Formula	Space group	Method	Superconducting transition temperature for μ* = 0.10 without 4f moments [K]	Superconducting transition temperature for μ* = 0.16 without 4f moments [K]
HoNi₄As₂	P4₂/mnm, #136	r2SCAN	0.00	0.00
Dy₂Al₃Si₂	C2/m, #12	r2SCAN	0.00	0.00